Calculated properties

In (space group R3̄m, #166); r²SCAN; ε2 at 3 eV excluding the intraband (Drude) term 7.8; ε2 at 5 eV excluding the intraband (Drude) term 1.1
YScW₄ (space group F4̄3m, #216); r²SCAN; ε2 at 0.5 eV excluding the intraband (Drude) term 103; ε2 at 0.75 eV excluding the intraband (Drude) term 54; ε2 at 1 eV excluding the intraband (Drude) term 32; ε2 at 1.25 eV excluding the intraband (Drude) term 22; ε2 at 1.5 eV excluding the intraband (Drude) term 19; ε2 at 2 eV excluding the intraband (Drude) term 31
Y₅GaSe₄ (space group I4/m, #87); r²SCAN; ε2 at 0.5 eV excluding the intraband (Drude) term 28; ε2 at 0.75 eV excluding the intraband (Drude) term 10; ε2 at 1 eV excluding the intraband (Drude) term 6.0; ε2 at 1.25 eV excluding the intraband (Drude) term 7.8; ε2 at 1.5 eV excluding the intraband (Drude) term 11; ε2 at 2 eV excluding the intraband (Drude) term 7.8
Rh₂PtGa₂ (space group P3̄m1, #164); r²SCAN; ε2 at 3 eV excluding the intraband (Drude) term 11; ε2 at 5 eV excluding the intraband (Drude) term 6.7
CaPtIn4 (space group Cmcm); r²SCAN; ε2 at 0.5 eV excluding the intraband (Drude) term 76; ε2 at 0.75 eV excluding the intraband (Drude) term 48; ε2 at 1 eV excluding the intraband (Drude) term 32; ε2 at 1.25 eV excluding the intraband (Drude) term 29; ε2 at 1.5 eV excluding the intraband (Drude) term 31; ε2 at 2 eV excluding the intraband (Drude) term 24
BaMgIrZn2 (space group P4/mmm); r²SCAN; ε2 at 0.5 eV excluding the intraband (Drude) term 7.7; ε2 at 0.75 eV excluding the intraband (Drude) term 7.4; ε2 at 1 eV excluding the intraband (Drude) term 5.0; ε2 at 1.25 eV excluding the intraband (Drude) term 3.2; ε2 at 1.5 eV excluding the intraband (Drude) term 2.8; ε2 at 2 eV excluding the intraband (Drude) term 6.8
La3TeS2 (space group P-3m1); r2SCAN+rVV10; ε2 at 3 eV excluding the intraband (Drude) term 3.4; ε2 at 5 eV excluding the intraband (Drude) term 6.7
Mg8NiZn2 (space group C2/m); r²SCAN; ε2 at 3 eV excluding the intraband (Drude) term 7.1; ε2 at 5 eV excluding the intraband (Drude) term 1.5
SrCaMg (space group I4mm, #107); r²SCAN; ε2 at 0.5 eV excluding the intraband (Drude) term 44; ε2 at 0.75 eV excluding the intraband (Drude) term 27; ε2 at 1 eV excluding the intraband (Drude) term 21; ε2 at 1.25 eV excluding the intraband (Drude) term 17; ε2 at 1.5 eV excluding the intraband (Drude) term 8.0; ε2 at 2 eV excluding the intraband (Drude) term 4.8
Mg₂Pd₈As (space group Immm, #71); r²SCAN; ε2 at 3 eV excluding the intraband (Drude) term 10; ε2 at 5 eV excluding the intraband (Drude) term 5.3
Mg₄Ag₃Zn (space group R3̄m, #166); r²SCAN; ε2 at 0.5 eV excluding the intraband (Drude) term 37; ε2 at 0.75 eV excluding the intraband (Drude) term 23; ε2 at 1 eV excluding the intraband (Drude) term 17; ε2 at 1.25 eV excluding the intraband (Drude) term 17; ε2 at 1.5 eV excluding the intraband (Drude) term 29; ε2 at 2 eV excluding the intraband (Drude) term 20
Nb₁₄WIr (space group Cmmm, #65); r²SCAN; ε2 at 0.5 eV excluding the intraband (Drude) term 104; ε2 at 0.75 eV excluding the intraband (Drude) term 45; ε2 at 1 eV excluding the intraband (Drude) term 34; ε2 at 1.25 eV excluding the intraband (Drude) term 34; ε2 at 1.5 eV excluding the intraband (Drude) term 29; ε2 at 2 eV excluding the intraband (Drude) term 25
CaTiIr₂Ge (space group I4̄m2, #119); r²SCAN; ε2 at 3 eV excluding the intraband (Drude) term 13; ε2 at 5 eV excluding the intraband (Drude) term 11
SrPt2Ga (space group R-3m); r²SCAN; ε2 at 3 eV excluding the intraband (Drude) term 9.2; ε2 at 5 eV excluding the intraband (Drude) term 5.4
MnCoSb (space group P4/nmm, #129); r²SCAN; ε2 at 3 eV excluding the intraband (Drude) term 14; ε2 at 5 eV excluding the intraband (Drude) term 9.3
Sc₄HfAl₃ (space group P4/mmm, #123); r²SCAN; ε2 at 0.5 eV excluding the intraband (Drude) term 50; ε2 at 0.75 eV excluding the intraband (Drude) term 28; ε2 at 1 eV excluding the intraband (Drude) term 29; ε2 at 1.25 eV excluding the intraband (Drude) term 29; ε2 at 1.5 eV excluding the intraband (Drude) term 32; ε2 at 2 eV excluding the intraband (Drude) term 23